Calculated properties

- Al₄P₂BiAs [I-4]: r2SCAN meta-GGA volume of the unit cell 375.7 Å³, number of formula units Z 2
- scheelite-type AgTcO₄ [I4₁/a]: DFT (PBEsol) unit-cell volume 313.2 Å³, number of formula units Z 4, volume per atom 13.05 Å³
- ScAsTe [P4/nmm]: r2SCAN+SOC cell volume (6 atoms) 134.1 Å³
- Ti4WMn5 [P4/mmm]: MACE-MPA-0 (machine-learned potential) unit-cell volume 132.9 Å³, number of formula units Z 1
- YZrAs [I4/mmm]: r2SCAN meta-GGA conventional cell volume 265.5 Å³, number of formula units Z 4
- Li₃Mn₂(PO₄)₃ [Cc]: r2SCAN+U unit cell volume 861.6 Å³, number of atoms in the cell 80
- MgNb₃Ru₄ [I4/mmm]: r2SCAN meta-GGA volume of the conventional unit cell 246.4 Å³, number of atoms in the cell 16, volume per atom 15.40 Å³
- WHf2SiO8 [P2]: CHGNet 0.3.0 (machine-learned potential) volume of the unit cell (Z = 1) 134.4 Å³, volume per atom 11.20 Å³
- La₂SnBr₂ [R-3m]: PET-OMat-S+D3(BJ) (machine-learned potential) cell volume V (hexagonal axes, 15 atoms) 523.9 Å³
- LaCu₂SnGe [I4mm]: AM05 cell volume V (10 atoms) 193.2 Å³
- HfZr₂TiN₄ [P3m1]: DFT (PBEsol) unit cell volume 88.77 Å³, number of formula units Z 1
- RbPbNbS₄ [P2₁/m]: r2SCAN+rVV10 cell volume (Z = 2) 408.1 Å³, volume per atom 29.15 Å³
- GdScS3 [Pnma]: r2SCAN meta-GGA unit-cell volume (20 atoms) 431.4 Å³, volume per atom 21.57 Å³
- MoWC₂ [R-3m]: PET-MAD-S 1.6 (machine-learned potential) unit cell volume (hexagonal axes) 124.7 Å³, number of formula units Z 3
- Cr₆Cu₂CN [Fm-3m]: DFT (PBEsol) unit-cell volume 424.6 Å³, number of atoms in the cell 40
- kotoite-type Co₃(BO₃)₂: r2SCAN+U+rVV10 unit cell volume (Z = 2) 207.9 Å³
- MnP-type ZrTe: vdW-DF-cx unit cell volume 195.0 Å³, number of formula units Z 4
- GaSbSSe₂ [P3m1]: HSE06+D3(BJ) unit cell volume 111.8 Å³, number of atoms in the cell 5
- K₃F₂Br [Immm]: HSE06 hybrid DFT cell volume 311.1 Å³, number of formula units Z 2
- C₁₆H₁₆N₄O₄ [P-1]: r2SCAN+rVV10 conventional cell volume (40 atoms) 336.0 Å³
- Zr6PtC4 [Cmcm]: r2SCAN meta-GGA unit cell volume 669.7 Å³, number of formula units Z 4
- IrRh₂Zn [I-4m2]: r2SCAN meta-GGA unit cell volume 109.7 Å³, number of formula units Z 2
- TiAu₃ [Pm-3m]: DFT (PBEsol) cell volume (Z = 1) 67.84 Å³
- MgBeCl₄ [Cmcm]: r2SCAN+rVV10 cell volume V 490.1 Å³, number of formula units Z 4
- In₂TiNb₁₂O₃₃ [Cmmm]: r2SCAN meta-GGA unit cell volume (Z = 2) 1435 Å³, volume per atom 14.95 Å³
- Y₃Cu₂In₃ [P-62m]: DFT (PBEsol) unit-cell volume 176.6 Å³, number of formula units Z 1
- In₂BAs₃ [P3m1]: PET-MAD-S 1.6 (machine-learned potential) conventional cell volume 140.0 Å³, number of atoms in the cell 6
- Ru₂RhAl₃ [P4/mmm]: optB88-vdW unit-cell volume (6 atoms) 81.13 Å³, volume per atom 13.52 Å³
- Bi5Ga2O12 [C2/m]: r2SCAN meta-GGA cell volume 513.0 Å³, number of atoms in the cell 38, volume per atom 13.50 Å³
- AlTaO₄ [I-4m2]: DFT (PBE) unit cell volume (Z = 2) 141.2 Å³, volume per atom 11.77 Å³
- Cs₂PdO₂ [Immm]: DFT (PBEsol) unit cell volume (10 atoms) 196.1 Å³
- InGaTe₂ [I4/mcm]: r2SCAN meta-GGA cell volume V 494.3 Å³, number of formula units Z 4